{"compound": "Am3SbO3", "space_group": "C2/m", "method": "r2SCAN", "Am 6d projected DOS at the Fermi level (states/eV per Am atom)": 0.10, "Am 5f projected DOS at the Fermi level (states/eV per Am atom)": 1.10, "Sb 5s projected DOS at the Fermi level (states/eV per Sb atom)": 0.035, "Sb 5p projected DOS at the Fermi level (states/eV per Sb atom)": 0.47, "O 2p projected DOS at the Fermi level (states/eV per O atom)": 0.11}
{"compound": "Mo-Rh-Pt compound MoRhPt3", "space_group": "Cm", "method": "r2SCAN", "Mo 4d projected DOS at the Fermi level (states/eV per Mo atom)": 0.89, "Rh 4d projected DOS at the Fermi level (states/eV per Rh atom)": 0.91, "Pt 5d projected DOS at the Fermi level (states/eV per Pt atom)": 0.55}
{"compound": "Fe-Ni-Pd compound Fe3Ni2Pd", "space_group": "Cmmm", "method": "r2SCAN", "Fe 3d projected DOS at the Fermi level (states/eV per Fe atom)": 0.58, "Ni 3d projected DOS at the Fermi level (states/eV per Ni atom)": 0.36, "Pd 4d projected DOS at the Fermi level (states/eV per Pd atom)": 0.17}
{"compound": "Ca8CuAu2", "space_group": "Cm", "method": "r2SCAN", "Ca 3d projected DOS at the Fermi level (states/eV per Ca atom)": 0.63, "Cu 3d projected DOS at the Fermi level (states/eV per Cu atom)": 0.047, "Au 5d projected DOS at the Fermi level (states/eV per Au atom)": 0.040}